formula  symmetry  method  net magnetic moment [μB/atom]
BeIn2S4  I-42m, No. 121  r2SCAN  0.00